Calculated properties

r2SCAN+U run on CaCuO2 [C2/m] finished: net magnetic moment μ = 0.00 Bohr magnetons per atom